Calculated properties

* Y₂Co₂Ga in C2/c: r²SCAN first-neighbor distance r(Co–Co) 2.26 angstrom, minimum cobalt–gallium bond distance d_min 2.53 angstrom, minimum yttrium–cobalt bond distance d_min 2.86 angstrom
* ordered Ta₀.₅Nb₀.₅Ir in P4/mmm: r²SCAN minimum tantalum–iridium bond distance d_min 2.78 angstrom, minimum niobium–iridium bond distance d_min 2.81 angstrom
* CaYCuS3 in Pnma: r²SCAN minimum copper–sulfur bond distance d_min 2.30 angstrom, minimum yttrium–sulfur bond distance d_min 2.70 angstrom, minimum calcium–sulfur bond distance d_min 2.88 angstrom
* GaAl₂As₃ in Cc: r²SCAN minimum aluminum–arsenic bond distance d_min 2.46 angstrom, minimum gallium–arsenic bond distance d_min 2.46 angstrom
* SbSeI in P2₁/m: r2SCAN+rVV10 minimum antimony–selenium bond distance d_min 2.67 angstrom, minimum antimony–iodine bond distance d_min 3.16 angstrom
* Li₃NpPu₂Se₆ in C2/m: r²SCAN minimum lithium–selenium bond distance d_min 2.87 angstrom, minimum plutonium–selenium bond distance d_min 2.92 angstrom, minimum neptunium–selenium bond distance d_min 2.93 angstrom
* Pt2BiTe in P-6m2: r²SCAN first-neighbor distance r(Pt–Pt) 2.75 angstrom, minimum platinum–tellurium bond distance d_min 2.85 angstrom, minimum platinum–bismuth bond distance d_min 2.86 angstrom
* Sr₂PtZn₄Ga₃ in P4̄m2: r²SCAN minimum zinc–gallium bond distance d_min 2.55 angstrom, minimum platinum–zinc bond distance d_min 2.56 angstrom, minimum strontium–zinc bond distance d_min 3.32 angstrom
* FeCoGeSi in P2₁: r²SCAN minimum iron–silicon bond distance d_min 2.29 angstrom, minimum cobalt–germanium bond distance d_min 2.33 angstrom, minimum cobalt–silicon bond distance d_min 2.33 angstrom
* PdAsTe in P2₁3: r²SCAN minimum palladium–arsenic bond distance d_min 2.57 angstrom, minimum arsenic–tellurium bond distance d_min 2.66 angstrom
* CaPd₃Al₂ in P6/mmm: r²SCAN minimum palladium–aluminum bond distance d_min 2.54 angstrom, minimum calcium–aluminum bond distance d_min 3.24 angstrom
* Cs₂CdNp₂Se₆ in C2/m: r2SCAN+rVV10 minimum neptunium–selenium bond distance d_min 2.83 angstrom, minimum cadmium–selenium bond distance d_min 2.86 angstrom, minimum cesium–selenium bond distance d_min 3.58 angstrom
* Li3PdGa3O8 in R-3m: r²SCAN minimum palladium–oxygen bond distance d_min 1.99 angstrom, minimum gallium–oxygen bond distance d_min 2.00 angstrom, minimum lithium–oxygen bond distance d_min 2.16 angstrom
* LiRuCl₂F₄ in P4̄2₁m: r2SCAN+rVV10 minimum ruthenium–fluorine bond distance d_min 1.89 angstrom, minimum lithium–fluorine bond distance d_min 1.98 angstrom, minimum ruthenium–chlorine bond distance d_min 2.21 angstrom
* Cr9Ru4 in R-3m: r²SCAN first-neighbor distance r(Cr–Cr) 2.19 angstrom, minimum chromium–ruthenium bond distance d_min 2.66 angstrom
* Ca2Cu5Ga5 in Pmmm: r²SCAN minimum copper–gallium bond distance d_min 2.48 angstrom, first-neighbor distance r(Ga–Ga) 2.65 angstrom, minimum calcium–gallium bond distance d_min 2.93 angstrom